First-principles data

With DFT (r2SCAN), we obtain for Ba2IrPdZn6 in Fm-3m, cubic a highest NQR line (Zn) of 12.2 MHz. With DFT (r2SCAN), we obtain for Rb2KInH6 in Fm-3m, cubic a highest NQR line (H) of 0.025 MHz. With r2SCAN+U, we obtain for Fr2LiCeI6 in Fm-3m, cubic a highest NQR line (I) of 64.3 MHz.